First-principles data

formula; symmetry; functional; result
tetragonal ordered Mg0.5Cd0.5Se; #115; HSE06; unit cell volume (4 atoms) 110.6 Å³
YGa2; P6/mmm; B3LYP; unit cell volume (Z = 1) 65.07 Å³